With DFT-PBEsol, we obtain for BaMg12 (I4/mmm, tetragonal) a unit-cell volume of 652.9 Å³ and a number of atoms in the cell of 26. Calculations on Zr2GeO6 (P-1, triclinic) with DFT-r2SCAN yield a unit-cell volume of 389.2 Å³ and a number of atoms in the cell of 36. Calculations on HgBeO2 (I-42d, tetragonal) with DFT-r2SCAN yield a unit-cell volume (16 atoms) of 173.0 Å³. Calculations on Sb4S2Se3Te (Pm, monoclinic) with r2SCAN+D3(BJ) yield a unit-cell volume of 274.7 Å³ and a number of atoms in the cell of 10. With DFT-r2SCAN, we obtain for Zn4Al5 (I4/mmm, tetragonal) a unit-cell volume of 276.8 Å³ and a number of atoms in the cell of 18. Calculations on Ta3GeO8 (I-42m, tetragonal) with DFT-PBE yield a unit-cell volume of 278.6 Å³, a number of atoms in the cell of 24 and a volume per atom of 11.61 Å³. With DFT-PBEsol, we obtain for tetragonal HfO2 a unit-cell volume of 65.38 Å³, a number of atoms in the cell of 6 and a volume per atom of 10.90 Å³. Calculations on hexagonal Mn3Ga with DFT-r2SCAN yield a unit-cell volume of 116.2 Å³ and a number of atoms in the cell of 8. Calculations on Cr3Co (Pm-3n, cubic) with MEAM (force field) yield a unit-cell volume of 97.84 Å³ and a number of atoms in the cell of 8. With GFN1-xTB (tight binding), we obtain for Ga3AlP3As (Cm, monoclinic) a unit-cell volume of 358.9 Å³, a number of formula units Z of 2 and a volume per atom of 22.43 Å³. With r2SCAN+rVV10, we obtain for La9C48O8 (P-3m1, trigonal) a unit-cell volume (65 atoms) of 784.6 Å³ and a volume per atom of 12.07 Å³. With DFT-r2SCAN, we obtain for Lu2Co3Ru3B4 (Cmmm, orthorhombic) a unit-cell volume of 282.3 Å³ and a number of formula units Z of 2.